Calculated properties

Formula, Space group, Method, Volume of the unit cell (16 atoms) [Å³]
Rb4ZnCdPbSn, Cm, PBEsol, 632.7